DFT results

## hexagonal SnGe (space group P6₃mc)
PET-OMAD-S (machine-learned potential) results
conventional cell volume (4 atoms): 114.0 Å³

## cubic zirconium(IV) oxide
PET-OMAD-S (machine-learned potential) results
unit-cell volume: 129.7 Å³
number of atoms in the cell: 12